DFT results

Task: estimate the r²SCAN result for Ti3Mo2Si3C (C2221).
Answer: formation energy -0.72 eV/atom

Task: estimate the r²SCAN result for ScHfTcPt (F-43m).
Answer: formation energy -0.88 eV/atom

Task: estimate the HSE06 result for BeGeN2 (I-42d).
Answer: formation energy -0.68 eV/atom

Task: estimate the r²SCAN result for tribasic sodium phosphate (Fm3̄m, cubic).
Answer: formation energy -2.21 eV/atom
Experiment gives Na3PO4 (P-421c) a formation enthalpy of -1917.4 kJ/mol (298 K).

Q: What does PBEsol give for TiFeCoAl (P4/nmm, tetragonal)?
A: The formation energy is -0.60 eV/atom.

Q: What does r²SCAN give for CuGeP₂ (I4̄2d, tetragonal)?
A: The formation energy is -0.08 eV/atom.

Task: estimate the PBEsol result for CaCu₂Si₂ (I4/mmm, tetragonal).
Answer: formation energy -0.45 eV/atom

Task: estimate the SevenNet-0 (machine-learned potential) result for Zr₂VCN₂ (P3̄m1, trigonal).
Answer: formation energy -1.14 eV/atom

Task: estimate the PBE result for Cs₂CaTiSe₄ (Fddd, orthorhombic).
Answer: formation energy -1.40 eV/atom

Task: estimate the PBE result for Ge (P6/mmm).
Answer: formation energy 0.24 eV/atom

Q: What does r²SCAN give for Na2CaCl4 (Imma)?
A: The formation energy is -2.35 eV/atom.

Q: What does PET-OMAD-S (machine-learned potential) give for Hf₃ZrC₄ (Pm3̄m, cubic)?
A: The formation energy is -0.99 eV/atom.

Task: estimate the r²SCAN result for CaPd₂AuAs (P4/nmm, tetragonal).
Answer: formation energy -0.71 eV/atom

Task: estimate the r²SCAN result for CoNiSi₄ (P4/mmm, tetragonal).
Answer: formation energy -0.43 eV/atom

Task: estimate the PBE result for In4Al3GaP6As2 (Pm).
Answer: formation energy -0.35 eV/atom

Q: What does r2SCAN+rVV10 give for bromine monofluoride (Pnma, orthorhombic)?
A: The formation energy is -0.47 eV/atom.